Calculated properties

DFT-r2SCAN gives AcIrSbO (P4/nmm) a density of states at the Fermi level of 0.32 per eV per atom. WC gives ordered PbSnS0.5Se1.5 (No. 25) a formation energy per atom of -0.55 eV atom⁻¹. HSE06 + spin-orbit coupling predicts that hole carriers in VCuK2Se4 (No. 70) has a Seebeck coefficient (1e+18 cm⁻³ doping, 600 K) of 703 uV/K, a Seebeck coefficient (1e+19 cm⁻³ doping, 600 K) of 505 uV/K, a Seebeck coefficient (1e+20 cm⁻³ doping, 600 K) of 308 uV/K and a Seebeck coefficient (1e+21 cm⁻³ doping, 600 K) of 132 uV/K. r2SCAN with HSE06 band edges gives crystalline HfN on amorphous Al2O3 (remark: a learned potential made the glass; doubtful) a hole Schottky barrier of 2.835 eV. DFT-r2SCAN gives Al3CuSc6 (No. 12) a volumetric mass density of 3.34 g/cm3, a signed distance to the hull of all other phases (positive above) of 56 meV/atom, a cohesive energy per atom of 4.21 eV atom⁻¹ and an electronic DOS g(EF) of 0.81 per eV per atom. DFT-r2SCAN predicts that Mn6Mo3CrV2 (No. 107) (6 GPa) has a volume change of -2.054 %. DFT-r2SCAN predicts that ZnPbMg2Te4 (No. 8) (remark: doubtful: it includes the strain energy of another functional's geometry) has a formation energy per atom of -0.70 eV atom⁻¹. r2SCAN+rVV10 predicts that C10H16CuIN4S2 (C2/c) has a number of electrons in occupied 2p states per N atom of 2.8, a DOS-weighted average of E − E_VBM over occupied N 2p states of -6.73 eV, a number of electrons in occupied 1s states per H atom of 0.6, a DOS-weighted average of E − E_VBM over occupied H 1s states of -6.76 eV, a number of electrons in occupied 3d states per Cu atom of 9.8 and a DOS-weighted average of E − E_VBM over occupied Cu 3d states of -1.14 eV. r2SCAN+U gives Sr2MnO3F (P4/nmm) (at 300 K) a 50% quantile of the κL-weighted phonon frequency distribution of 74 1/cm and a 90% quantile of the κL-weighted phonon frequency distribution of 373 1/cm. DFT-r2SCAN gives CoFeTaSc (No. 216) a mean atomic volume of 14.6 Å^3/atom. r2SCAN+SOC predicts that the (110) surface of Nb2HfCN2 (No. 107) (8.9 Å thick film) has a DOS within ~0.2 eV of EF of 0.321 states/eV per atom. DFT-HSE06 predicts that the (10-10) surface of Ga3RuSr2 (No. 194) (14.9 Å thick film) has a WF of 2.30 eV. DFT-r2SCAN gives LaSr2Si4 (No. 71) an average partial charge on strontium by Bader partitioning of 1.24 e, an average partial charge on lanthanum by Bader partitioning of 1.37 e and an average partial charge on silicon by Bader partitioning of -0.96 e. DFT-r2SCAN gives Zn4PdNi3 (No. 166) a Ni 3d partial density of states at the Fermi level per eV per Ni atom of 0.70, a Pd 4d partial density of states at the Fermi level per eV per Pd atom of 0.25 and a Zn 3d partial density of states at the Fermi level per eV per Zn atom of 0.009. DFT-r2SCAN predicts that interstitial O in La3Mg5 (Cmmm) has a binding energy (BE) of one additional O atom of 5.59 eV, a change in cell volume induced by one extra oxygen atom of -21.5 Å3 and a M_tot(host cell + one O atom) − M_tot(host cell) of 0.00 μB. DFT-r2SCAN predicts that Cu2HgSiS4 (Pmn21) has a nearest-neighbour Si–S distance of 2.14 Å, a nearest-neighbour Cu–S distance of 2.29 Å and a nearest-neighbour Hg–S distance of 2.54 Å. BLYP+D3(BJ) gives NbCsNa2O4 (No. 121) ((001) in-plane biaxial strain of -1%) a frequency of the lowest Γ-point optical mode (negative values denote imaginary frequencies) of 93.20 1/cm, an average electronic part of the relative permittivity of 2.978, a directionally averaged long-wavelength refractive index of 1.726 and an optical anisotropy Δn (ne − no) of 0.013. r2SCAN+rVV10 gives Fm-3m Cu(110) on R-3m Bi2Se3(0001) a shortest film–substrate distance of 2.33 Å and an interface dipole potential of -0.124 eV. DFT-r2SCAN gives In4PtRhSr2 (No. 38) a Sr 4d partial density of states at the Fermi level per eV per Sr atom of 0.31, a Rh 4d partial density of states at the Fermi level per eV per Rh atom of 0.50, a Pt 5d partial density of states at the Fermi level per eV per Pt atom of 0.18, an In 5s partial density of states at the Fermi level per eV per In atom of 0.055 and an In 5p partial density of states at the Fermi level per eV per In atom of 0.40. Boltzmann equation in the hybrid HSE06 predicts that AgCu3P8 (No. 7) has a ratio of coherences' conductivity κC to total lattice thermal conductivity at room temperature (Boltzmann equation, HSE06) of 37.00 %, a κL,max/κL,min at room temperature (HSE06, BTE) of 3.07, a smallest principal value of the HSE06 BTE lattice thermal conductivity tensor at room temperature of 0.31 W/mK, a mean phonon Γ/ω (HSE06, 300 K) of 5.1 % and an average lattice thermal conductivity at room temperature (HSE06) of 0.60 W/mK. DFT-r2SCAN gives Ag2Mg3Ba2 (No. 12) a magnetization M of 0.05 Bohr magnetons per atom. DFT-r2SCAN predicts that CsAgP2O6 (P21/c) has a mh* at 9° from [101] of 18 m_0, a hole effective mass along the b axis of 18 m_0 and a hole effective mass along [10−1] of 38 m_0. r2SCAN+rVV10 gives MoTe2(0001) [P6_3/mmc] with a CsAu(110) [Pm-3m] overlayer, fit 2 a work of separation (WoS) of 0.380 J m⁻², a shortest film–substrate distance of 3.47 Å and an interface dipole potential of -0.867 eV. DFT-r2SCAN gives the 193Ir Mössbauer spectrum of Sc4Ir3Zn (I4/mmm) a mean isomer shift δ with respect to metallic iridium of 1.45 mm/s.